Na2ZnPt2O6 [C2/m, no. 12], at a temperature of 300 K; DFT-r2SCAN; median speed (heat carriers along the worst direction): 1.7 km/s; median lifetime (heat carriers along the worst direction): 15 ps
Cu2ZnO3 [Pmmn, no. 59], at a temperature of 300 K; DFT-r2SCAN; median speed (heat carriers along the best direction): 2.4 km/s; median lifetime (heat carriers along the best direction): 4.2 ps
In2Ga3P3S3 [Pmm2], at 300 K; DFT-r2SCAN; median speed (heat carriers along the worst direction): 1.3 km/s; median lifetime (heat carriers along the worst direction): 32 ps
GeSiTe3 [P-31m, no. 162], at a temperature of 300 K; r2SCAN+rVV10; median speed (heat carriers along the best direction): 1.4 km/s; median lifetime (heat carriers along the best direction): 14 ps
o-silicon phosphide, at a temperature of 300 K; r2SCAN+rVV10; median speed (heat carriers along the best direction): 3.4 km/s; median lifetime (heat carriers along the best direction): 37 ps
BiCu2O2(PO4) [Pnma, no. 62], at a temperature of 600 K; DFT-r2SCAN; median speed (heat carriers along the worst direction): 1.5 km/s; median lifetime (heat carriers along the worst direction): 4.8 ps
WMoSe2S2 [P3m1, no. 156], at a temperature of 300 K; r2SCAN+rVV10; median speed (heat carriers along the best direction): 2.5 km/s; median lifetime (heat carriers along the best direction): 45 ps
LaBS3 [P21/m, no. 11], at a temperature of 300 K; DFT-r2SCAN; median speed (heat carriers along the worst direction): 1.3 km/s; median lifetime (heat carriers along the worst direction): 4.6 ps
TmPS [Pnma, no. 62], at a temperature of 300 K; DFT-r2SCAN; median speed (heat carriers along the worst direction): 1.8 km/s; median lifetime (heat carriers along the worst direction): 20 ps
NbOI2 [C2], at 600 K; r2SCAN+rVV10; median speed (heat carriers along the worst direction): 1.1 km/s; median lifetime (heat carriers along the worst direction): 29 ps
Al2TiBr8 [Pnnm, no. 58], at a temperature of 300 K; r2SCAN+U+rVV10; median speed (heat carriers along the worst direction): 0.85 km/s; median lifetime (heat carriers along the worst direction): 7.4 ps
scandium bromide [R-3, no. 148], at a temperature of 300 K; r2SCAN+rVV10; median speed (heat carriers along the worst direction): 1.3 km/s; median lifetime (heat carriers along the worst direction): 12 ps
Co(VO)2(PO4)2·4H2O [P-1], at 300 K; r2SCAN+U; median speed (heat carriers): 2.8 km/s
berlinite (aluminum phosphate) [P3121, no. 152], at a temperature of 300 K; DFT-r2SCAN; median speed (heat carriers along the best direction): 2.7 km/s
SrBe2N2 [I4/mcm, no. 140], at a temperature of 300 K; DFT-r2SCAN; median speed (heat carriers along the worst direction): 3.1 km/s; median lifetime (heat carriers along the worst direction): 8.4 ps
MgHgSe2 [R3m], at 300 K; r2SCAN+rVV10; median speed (heat carriers along the worst direction): 1.2 km/s; median lifetime (heat carriers along the worst direction): 41 ps
InCrF4 [C2/m, no. 12], at a temperature of 300 K; r2SCAN+U+rVV10; median speed (heat carriers along the best direction): 3.2 km/s; median lifetime (heat carriers along the best direction): 0.93 ps
vanadium dioxide [I4/m, no. 87], at a temperature of 600 K; r2SCAN+U; median speed (heat carriers along the best direction): 3.7 km/s; median lifetime (heat carriers along the best direction): 3.0 ps
demicheleite-(Cl) (bismuth sulfochloride), at a temperature of 300 K; r2SCAN+rVV10; median speed (heat carriers along the best direction): 1.4 km/s; median lifetime (heat carriers along the best direction): 7.8 ps
Y4TeSe5 [C2/m], at 300 K; r2SCAN+rVV10; median speed (heat carriers along the worst direction): 1.1 km/s; median lifetime (heat carriers along the worst direction): 11 ps
Sc3AsTe3 [P63/m, no. 176], at a temperature of 300 K; r2SCAN+rVV10; median speed (heat carriers along the best direction): 1.5 km/s; median lifetime (heat carriers along the best direction): 12 ps
SrGeSeO6 [P312, no. 149], at a temperature of 300 K; DFT-r2SCAN; median speed (heat carriers along the worst direction): 2.1 km/s; median lifetime (heat carriers along the worst direction): 14 ps
Cu2NiSnO4 [P2/m, no. 10], at a temperature of 600 K; r2SCAN+U; median speed (heat carriers along the worst direction): 2.1 km/s; median lifetime (heat carriers along the worst direction): 16 ps
suolunite (Ca2Si2O5(OH)2·H2O), at a temperature of 300 K; DFT-r2SCAN; median speed (heat carriers): 3.3 km/s
Ag2CuPtO4 [P2/m, no. 10], at a temperature of 300 K; DFT-r2SCAN; median speed (heat carriers along the worst direction): 1.3 km/s; median lifetime (heat carriers along the worst direction): 2.4 ps
NaVO2F2 [P21, no. 4], at a temperature of 300 K; DFT-r2SCAN; median speed (heat carriers along the best direction): 2.5 km/s; median lifetime (heat carriers along the best direction): 0.62 ps
LaZn3As3 [Pnma, no. 62], at a temperature of 300 K; DFT-r2SCAN; median speed (heat carriers along the best direction): 1.6 km/s; median lifetime (heat carriers along the best direction): 8.6 ps
VSe4 [C2/c, no. 15], at a temperature of 300 K; r2SCAN+rVV10; median speed (heat carriers along the worst direction): 0.99 km/s; median lifetime (heat carriers along the worst direction): 22 ps
EuBi2O4Br [P4/mmm, no. 123], at a temperature of 300 K; DFT-r2SCAN; median speed (heat carriers along the worst direction): 1.6 km/s; median lifetime (heat carriers along the worst direction): 56 ps
Ge2B2O5 [P1, no. 1], at a temperature of 600 K; DFT-r2SCAN; median speed (heat carriers along the worst direction): 1.7 km/s; median lifetime (heat carriers along the worst direction): 6.8 ps
T′-Pr2CuO4 [I4/mmm], at 300 K; DFT-r2SCAN; median speed (heat carriers along the worst direction): 2.1 km/s; median lifetime (heat carriers along the worst direction): 7.2 ps
GdSI [Pmmn, no. 59], at a temperature of 300 K; r2SCAN+rVV10; median speed (heat carriers along the worst direction): 0.84 km/s; median lifetime (heat carriers along the worst direction): 14 ps